crystal; symmetry; system; method; result
rhombohedral EuGa2As2O7; R32; -; r²SCAN; "energy above hull (E_hull) 48 meV atom⁻¹; cohesive energy of the solid 4.77 eV per atom; density 4.76 g/cc"
Rb2CaCuF6; P4/mmm; -; r2SCAN+U; "minimum Cu–F interatomic distance 1.95 Å; minimum Ca–F interatomic distance 2.22 Å; minimum Rb–F interatomic distance 2.95 Å"
trigonal Eu2O2Se; P-3m1; -1% uniaxial strain along [11-20]; GGA-PBEsol; lowest zone-centre optic mode frequency (negative when imaginary) 97.34 cm⁻¹
monoclinic Co4MnS8; C2/m; at 300 K; r²SCAN; "median heat-carrier MFP 35 nm; median group speed of heat-conducting phonon modes 3.1 km s⁻¹; median lifetime of heat-carrying phonons 12 ps"
Sr2ZrTiO6; P4/mmm; -; DD-r2SCANH; computed Eg (direct) 4.193 eV
MgZrAgZn; F-43m; -; r²SCAN; "Fermi-level DOS projected onto Zr 4d orbitals (per eV per Zr atom) 1.02; Fermi-level DOS projected onto Ag 4d orbitals (per eV per Ag atom) 0.073; Fermi-level DOS projected onto Zn 3d orbitals (per eV per Zn atom) 0.011"
rhombohedral CaSnTe2; R-3m; -; r²SCAN; "density 5.22 g/cc; cohesive energy of the solid 3.52 eV per atom"
hexagonal W7MoSe16; P-6m2; F on the Se site (F_{Se}), site 6n at 0.5 0.5 0.37; r2SCAN+rVV10 with HSE06 band edges; "zero-phonon line for electron capture in charge state +1 0.89 eV; lattice relaxation energy for electron capture by the +1 charge state 0.32 eV; average vibrational quantum for electron capture by a centre of charge +1 28 meV; lower limit on the Huang–Rhys factor for electron capture by a center of charge +1 11.5; classical barrier height Eb for radiationless electron capture at defect charge +1 0.25 eV; luminescence band maximum for radiative capture of an electron by the defect with charge +1 0.57 eV"